DFT results

crystal & space group & case & functional & result \\
\hline
Mg4MnN4 & P-1 & - & r²SCAN & occupation n_3d per Mn atom 5.1; VBM-referenced center of mass of the occupied Mn 3d partial DOS -3.89 eV; occupation n_2p per N atom 4.8; VBM-referenced center of mass of the occupied N 2p partial DOS -3.69 eV \\
Ca2V2O7 & P-1 & Ca vacancy migration, ion charge: 2, path: the easiest & HSE06 on a learned potential's paths & migration energy 1.24 eV \\
InPS4 & I-4 & - & r²SCAN & band gap pressure coefficient -17.1 meV/GPa; theoretical derivative of the band gap with respect to ln V 0.37 eV; theoretical volume deformation potential of the minimum direct band gap -0.04 eV; bulk modulus −V(∂P/∂V) 21.5 GPa \\
Ir5Sn7 & I4mm & - & PBEsol + spin-orbit coupling & Tc (μ* = 0.10) 1.7 K; Tc (μ* = 0.16) 0.57 K \\
PdPt5Cu6 & P2/m & - & r²SCAN & density of electronic states at εF 0.71 per eV per atom \\
Be4Si3CN8 & C2 & uniaxially strained by -2.4% along [001] & HSE06 & theoretical lowest direct band-gap energy E_dir 4.959 eV \\
Tl2AcScTe4 & P2/m & - & r²SCAN+rVV10 & me* (DOS) 0.98 m_0; effective conduction band density of states (300 K) 2.4e+19 cm⁻³; energy offset of the second conduction band from the first 0.25 eV; hole effective mass 0.24 m_0; hole density-of-states effective mass 0.24 m_0; effective density of states for holes at T = 300 K 2.9e+18 cm⁻³ \\
TlLaSn2Cl8 & P-1 & - & r²SCAN+rVV10 & average Bader volume of Tl 32.8 Å^3; average Bader volume of La 21.2 Å^3; average Bader volume of Sn 25.8 Å^3; average Bader volume of Cl 32.9 Å^3 \\
SnIrSe4 & C2/m & - & r²SCAN+rVV10 & single-crystal elastic constant C11 54.0 GPa; single-crystal elastic constant C12 27.2 GPa; single-crystal elastic constant C13 20.9 GPa; single-crystal elastic constant C22 118 GPa; single-crystal elastic constant C23 43.3 GPa; single-crystal elastic constant C33 135 GPa \\
Er5Ni3Al3Ge4 & Pmmn & - & r²SCAN & reflectance (λ = 450 nm) 48 %; reflectance (λ = 550 nm) 49 %; reflectance (λ = 633 nm) 53 %; reflectance (λ = 650 nm) 53 % \\
Sn2GeSi & I-42d & - & PET-OMat-S (machine-learned potential) & formation energy per atom 0.09 eV atom⁻¹ \\
SrIn2P2 & P6_3/mmc & - & HSE06 + spin-orbit coupling & 600 K conductivity-to-relaxation-time ratio (undoped) 9.6e-05 ×10¹⁸ per Ω m s; 900 K conductivity-to-relaxation-time ratio (undoped) 0.0060 ×10¹⁸ per Ω m s \\
cubic NiAl(110) on orthorhombic RuSb2(010) & - & - & r²SCAN+rVV10 & shortest nearest-neighbour distance across the interface 2.50 Å; interface dipole potential 0.15 eV \\
Cu3MnO6 & P2_1/c & - & r²SCAN+U & Bader partial charge averaged over Cu sites 1.34 e; Bader partial charge averaged over Mn sites 2.03 e; Bader partial charge averaged over O sites -1.01 e \\
AlIrI2Br4 & C2/c & - & HSE06 & theoretical energy band gap 2.87 eV \\
Ca4Ru & Ibam & - & r²SCAN+rVV10 & energy width ΔE of the hyperbolic window 0.00 eV; mean imaginary dielectric constant ε₂ due to interband transitions at wavelengths of 800 to 2500 nm 21 \\